Computed values

crystal & functional & remark & result & lab value \\
\hline
RbF(100) deposited on Si(110), coincidence cell 4 & r²SCAN+rVV10 & - & work of interfacial separation 0.431 J m⁻²; shortest interfacial contact distance 1.72 Å; interface dipole potential step ΔV -2.68 eV & - \\
Al$_2$O$_3$(100) (β-gallia structure)/Pd(001) interface & r²SCAN+rVV10 & this method failed a lab check: a work of adhesion's change between two substrates & work of separation (WoS) 0.860 J m⁻²; work of adhesion W$_{ad}$ (at most 2γ_metal) 0.865 J m⁻²; contact angle 126 degrees & Pd on Al2O3: work of adhesion = 0.735 J/m² (liquid metal, at metal's melting point) \\
Fd-3m CoAl2O4(100) on Fd-3m Si(100), fit 2 & r²SCAN+rVV10 & - & work of interfacial separation 2.39 J m⁻²; shortest interfacial contact distance 1.69 Å; interface dipole potential step ΔV 0.651 eV & - \\
Ag₂BaSnSe₄(010)/Sr₄As₂O(101) & r²SCAN+rVV10 & - & work of interfacial separation 0.65 J m⁻²; shortest interfacial contact distance 2.45 Å & - \\
Cmcm ZrSi2(010) on Pnnm FeP2(101) & r²SCAN+rVV10 & this method failed a lab check: work of separation & work of interfacial separation 3.76 J m⁻² & - \\
Fm-3m Co2FeAl(111) on P63/mmc WSe2(0001) & r²SCAN+rVV10 & this method failed a lab check: work of separation & work of interfacial separation 1.16 J m⁻² & - \\
Ti$_5$Si$_3$(0001) deposited on PbSe(111) & r²SCAN+rVV10 & this method failed a lab check: work of separation & work of interfacial separation 1.90 J m⁻² & - \\
Pmmn Ag3Sn(001) on Pnma TlF3(010) & r²SCAN+rVV10 & this method failed a lab check: work of separation & work of interfacial separation 3.23 J m⁻² & - \\
Fm-3m CoSi2(110) on Pnma Ca3SiO(001) & r²SCAN+rVV10 & this method failed a lab check: work of separation & work of interfacial separation 1.71 J m⁻² & - \\
CuAl$_2$(101) deposited on Ti$_2$AlN(0001) & r²SCAN+rVV10 & - & work of interfacial separation 3.84 J m⁻²; shortest interfacial contact distance 2.55 Å; work function of CuAl$_2$ minus that of Ti$_2$AlN -0.21 eV & - \\
Fd-3m YIr2(100) on Fd-3m Si(100) & r²SCAN+rVV10 & this method failed a lab check: work of separation & work of interfacial separation 4.53 J m⁻² & - \\
LiO(10$\bar{1}$2) deposited on Mg$_3$NF$_3$(100) & r²SCAN+rVV10 & - & work of interfacial separation 1.32 J m⁻²; shortest interfacial contact distance 1.94 Å; interface dipole potential step ΔV -0.11 eV & - \\
C2221 BaNb2O6(021) on F-43m GaAs(100) & r²SCAN+rVV10 & - & work of interfacial separation 0.525 J m⁻²; shortest interfacial contact distance 1.91 Å; interface dipole potential step ΔV -1.95 eV & - \\
P-6m2 ZrTe(10-10) on Fm-3m YSe(100) & r²SCAN+rVV10 & - & work of interfacial separation 0.762 J m⁻²; shortest interfacial contact distance 3.16 Å; work function of ZrTe minus that of YSe 1.88 eV & - \\
Pb(111) on B-ended Ta2B(001) (CuAl2 structure) & r²SCAN+rVV10 & - & work of separation (WoS) 1.62 J m⁻²; work of adhesion W$_{ad}$ (at most 2γ_metal) 0.93 J m⁻²; contact angle 0 degrees; metal–substrate distance 2.15 Å & - \\
Ag(110) deposited on AgCl(110), coincidence cell 4 & r²SCAN+rVV10 & this method failed a lab check: work of separation & work of interfacial separation 1.48 J m⁻² & - \\